{"formula": "RbTbSe2", "sg": "R-3m, No. 166", "xc": "r2SCAN+rVV10", "per-axis rms displacement of Rb atoms from equilibrium at 298 K [Å]": 0.127, "per-axis rms displacement of Tb atoms from equilibrium at 298 K [Å]": 0.092, "per-axis rms displacement of Se atoms from equilibrium at 298 K [Å]": 0.096}